r2SCAN with spin–orbit coupling run on FeCo3 [No. 10] finished: spin contribution to the magnetization = 2.24 T
r2SCAN with HSE06 band edges run on LaSi2/BP(001) Schottky contact (remark: this method failed a lab check: a barrier's change between two contacts on one III–V crystal; this method failed a lab check: a barrier's change between two nitrides or other such compounds on Si or Ge) finished: n-type Schottky barrier height = 0.845 eV, p-type Schottky barrier height = 1.10 eV
r2SCAN with HSE06 band edges run on corundum-type Mg4Ta2O9 [No. 165], Cl(O) center, 12g site at (0.03, 0.35, 0.92), under growth conditions most favorable to the defect finished: formation energy (EF = Eg/2) = 1.09 eV
r2SCAN+U+rVV10 run on Rb2WI2Br4 [No. 139] finished: energy above the ground-state hull = 7 meV atom⁻¹, ρ = 4.88 g cm⁻³
DFT-r2SCAN run on yttrium ruthenate pyrochlore finished: Y-projected ⟨ωph⟩ = 169 cm^-1, Ru-projected ⟨ωph⟩ = 245 cm^-1, O-projected ⟨ωph⟩ = 438 cm^-1
r2SCAN+U+rVV10 run on CrVI4 [No. 2] finished: energy above the ground-state hull = 9 meV atom⁻¹, ρ = 5.12 g cm⁻³, spin-orbit-corrected formation energy per atom = -0.644 eV/atom
PBEsol+D3(BJ) run on BaAuSn [No. 194], +1.5% isotropic strain within the (11-20) plane finished: mean density of states in a window of roughly ±0.2 eV centred on EF = 0.970 states/eV per atom
DFT-r2SCAN run on huntite-type erbium aluminum borate, absolute temperature 300 K finished: lattice thermal conductivity κL in the a direction = 9.5 W/m·K, phonon thermal conductivity along b = 9.5 W/m·K, c-axis lattice thermal conductivity = 9.8 W/m·K
DFT-r2SCAN run on MnPt4Zn3 [No. 139] finished: bulk modulus = 190 GPa
DFT-HSE06 run on Fe7SnN2 [No. 123] finished: calculated bandgap energy = 0.00 eV
DFT-HSE06 run on zinc-blende cadmium selenide [No. 216], +1.5% [110] uniaxial strain finished: calculated lowest direct band-gap energy E_dir = 1.429 eV, E_strain = 0.891 meV atom⁻¹, uniaxial normal stress (compression negative) = 0.691 GPa; vs observed: unstrained CdSe (zincblende, F-43m): band gap 1.7 eV (300 K)
DFT-r2SCAN run on MgZn2-type PrOs2 (remark: 4f levels left out) finished: calculated bandgap energy = 0.00 eV
MS0 run on Rb2SnCd2Te4 [No. 12] finished: cell volume per atom = 36.8 A^3/atom
PET-OMat-S (machine-learned potential) run on FePdSb4 [No. 14] finished: lowest ω_opt(Γ) (< 0 if imaginary) = 45.88 cm^-1
HISS run on RaAuSF [No. 129] finished: lowest ω_opt(Γ) (< 0 if imaginary) = -105.6 cm^-1
DFT-r2SCAN run on ZrTa3Ni2 [No. 42] finished: unscreened free-electron (Drude) plasma energy = 3.54 eV, minimum unscreened plasma energy over polarizations = 3.14 eV, energy of the lowest plasmon mode = 19.13 eV, −ε′/ε″ (633 nm) = 0.23, solar absorptance αs (opaque) = 36 %, luminous transmittance T_lum for a 10 nm thin film = 20 %
r2SCAN with HSE06 band edges run on ScGeSbO6 [No. 102], V(Ge) center, in the growth limit that most favours this defect finished: defect formation energy of the +2 charge state for EF at the valence band edge = 7.71 eV, defect formation energy of the 0 charge state for EF at the valence band edge = 8.24 eV, defect formation energy of the -3 charge state for EF at the valence band edge = 13.03 eV, defect formation energy of the -4 charge state for EF at the valence band edge = 15.01 eV
DFT-r2SCAN run on Cu2MgRh4S8 [No. 166] finished: cell volume per atom = 16.5 A^3/atom
DFT-r2SCAN run on YMg9 [No. 166] finished: ω_max(Γ) without LO-TO splitting = 263 cm^-1, min. optical phonon freq. = 38 cm^-1, frequency of Y vibrating in phase with its periodic images = 72 cm^-1
DFT-r2SCAN run on Fe3Co [No. 65] finished: electric field gradient Vzz at Co = -3.21 ×10²¹ V/m², asymmetry parameter of the electric field gradient at Co = 0.11, abs(CQ) for Co = 32.6 MHz, highest NQR transition frequency for Co = 6.98 MHz
DFT-r2SCAN run on MoNi3 [P63/mmc] finished: ρ = 9.750 g cm⁻³, mean nearest-neighbor separation = 2.512 Å, cell parameter a = 5.030 Å, c = 4.228 Å, mean distance d_avg of the 12 nearest atoms from the Ni site = 2.540 Å
DFT-r2SCAN run on ScPtAlSi [No. 12] finished: single-crystal elastic constant C46 = 9.6 GPa
r2SCAN+U+rVV10 run on KHgCrCl6 [P-31c] finished: mean Bader basin volume V_Bader of K = 21.4 Å3, mean Bader basin volume V_Bader of Hg = 20.1 Å3, mean Bader basin volume V_Bader of Cr = 9.1 Å3, mean Bader basin volume V_Bader of Cl = 31.5 Å3
DFT-r2SCAN run on SrNi2GeN [No. 63] finished: single-crystal elastic constant C44 = 44.6 GPa, single-crystal elastic constant C55 = 84.2 GPa, single-crystal elastic constant C66 = 63.3 GPa